Computed values

Compound  Symmetry  Theory  Result
monoclinic Tl2Sn2S3  C2/c, no. 15  DFT-HSE06  volume of the unit cell (Z = 4) 818.7 Å³
cubic CuRh3  Pm-3m, no. 221  DFT-PBEsol  volume of the unit cell 52.43 Å³; number of atoms in the cell 4
orthorhombic PdNi3B2  Fmm2, no. 42  DFT-PBEsol  volume of the unit cell (24 atoms) 223.3 Å³; volume per atom 9.303 Å³
tetragonal FeRh4ZnSn2  P4/mmm, no. 123  MACE-MPA-0 (machine-learned potential)  volume of the unit cell (8 atoms) 122.9 Å³; volume per atom 15.36 Å³
Ge3Si3N8  C2  DFT (LDA)  volume of the unit cell 287.1 Å³; number of formula units Z 2
tetragonal Ag8Zn16GaAl7O32  I-42m, no. 121  r²SCANh  volume of the unit cell 1549 Å³; number of formula units Z 2; volume per atom 12.10 Å³
Ru2AgP3  P21/m  r²SCAN+rVV10  volume of the unit cell (Z = 12) 1058 Å³
LaPtO4  P-1  DFT-PBEsol  volume of the unit cell 84.49 Å³; number of formula units Z 1